Computed values

Formula & Space group & Theory & Volume-normalized absorption cross section of a small nanosphere in water (400–700 nm) [μm²/μm³] & Volume-normalized absorption cross section of a small nanosphere in water (700–1350 nm) [μm²/μm³] \\
\hline
Bi$_2$Pd$_2$Ba & I4/mmm & r2SCAN+rVV10 & 24 & 7.9 \\
RhPt$_2$S$_4$ & Imma & r2SCAN & 16 & 3.4 \\
Cu$_3$YO$_4$ & Pm-3n & r2SCAN+U & 3.2 & 16 \\
InRhNiZr & F-43m & r2SCAN & 11 & 7.5 \\
SnGa$_2$Au$_4$Sr & R-3m & r2SCAN & 10 & 2.5 \\
AgCu$_4$Tb & F-43m & r2SCAN & 20 & 7.5 \\
ZnRu$_2$Nb & P4/mmm & r2SCAN & 7.6 & 4.6 \\
SnV$_4$Nb & F-43m & r2SCAN & 12 & 3.8 \\